* Li2Ge2O5 (lithium digermanate) (space group Ccc2, #37): DFT-r2SCAN distance to the convex hull 26 meV atom⁻¹, E_coh 4.79 eV atom⁻¹, mass density 3.52 g/cc
* ZrPr3Rb3S8 (space group R-3m, #166): r2SCAN+rVV10 (remark: 4f levels left out) distance to the convex hull 30 meV atom⁻¹, mass density 3.76 g/cc
* SrZnPuO5 (space group C2/c): r2SCAN+U distance to the convex hull 82 meV atom⁻¹, mass density 6.49 g/cc
* InBr (indium monobromide) (space group Cmcm, #63): r2SCAN+rVV10 distance to the convex hull 0.0 meV atom⁻¹, E_coh 2.81 eV atom⁻¹, mass density 5.20 g/cc; vs measured: density = 4.96 g/cm³ (orthorhombic, 298 K)
* NpInLiCl6 (space group P-31c, #163): r2SCAN+rVV10 distance to the convex hull 121 meV atom⁻¹, E_coh 3.81 eV atom⁻¹, mass density 3.64 g/cc, formation energy E_f calculated with spin–orbit coupling (SOC) -1.911 eV atom⁻¹
* Ga2PbO5 (space group Cmcm, #63): DFT-r2SCAN distance to the convex hull 92 meV atom⁻¹, E_coh 4.41 eV atom⁻¹, mass density 7.10 g/cc, formation energy E_f calculated with spin–orbit coupling (SOC) -1.544 eV atom⁻¹
* SnOF2 (space group P21, #4): DFT-r2SCAN distance to the convex hull 111 meV atom⁻¹, E_coh 4.19 eV atom⁻¹, mass density 5.72 g/cc, formation energy E_f calculated with spin–orbit coupling (SOC) -2.223 eV atom⁻¹; vs measured: SnOF2 (cubic): density = 4.77 g/cm³
* URbBr5 (space group C2/c, #15): r2SCAN+U distance to the convex hull 36 meV atom⁻¹, mass density 4.22 g/cc